ZnSc₂Te₄ spinel
functional: r²SCAN+rVV10
percentage of solar radiation absorbed by an opaque slab: 65 %
luminous transmittance of a 10 nm thick film: 34 %
average interband dielectric loss factor ε″ over the 800–2500 nm band: 0.72

CeCu₆O₈Br [No. 225]
functional: DFT-r2SCAN
percentage of solar radiation absorbed by an opaque slab: 74 %
luminous transmittance of a 10 nm thick film: 57 %
average interband dielectric loss factor ε″ over the 800–2500 nm band: 4.4

Sb₈Se₉ [No. 166]
functional: r²SCAN+rVV10
percentage of solar radiation absorbed by an opaque slab: 45 %
luminous transmittance of a 10 nm thick film: 11 %
hyperbolic bandwidth: 0.00 eV
average interband dielectric loss factor ε″ over the 800–2500 nm band: 13

SrCuBi [No. 194]
functional: r²SCAN+rVV10
percentage of solar radiation absorbed by an opaque slab: 54 %
luminous transmittance of a 10 nm thick film: 15 %
hyperbolic bandwidth: 0.00 eV
average interband dielectric loss factor ε″ over the 800–2500 nm band: 4.9

MoIn₄ [No. 229]
functional: DFT-r2SCAN
percentage of solar radiation absorbed by an opaque slab: 55 %
luminous transmittance of a 10 nm thick film: 20 %
average interband dielectric loss factor ε″ over the 800–2500 nm band: 12

Na₂ZrSnSe₄ [No. 10]
functional: r²SCAN+rVV10
percentage of solar radiation absorbed by an opaque slab: 67 %
hyperbolic bandwidth: 0.00 eV
average interband dielectric loss factor ε″ over the 800–2500 nm band: 3.5

Sr4CaGe3 [I4/mcm]
functional: DFT-r2SCAN
percentage of solar radiation absorbed by an opaque slab: 58 %
luminous transmittance of a 10 nm thick film: 23 %
hyperbolic bandwidth: 0.00 eV
average interband dielectric loss factor ε″ over the 800–2500 nm band: 7.1

PrAsS [No. 62]
functional: DFT-r2SCAN
percentage of solar radiation absorbed by an opaque slab: 60 %
luminous transmittance of a 10 nm thick film: 33 %
hyperbolic bandwidth: 0.00 eV
average interband dielectric loss factor ε″ over the 800–2500 nm band: 12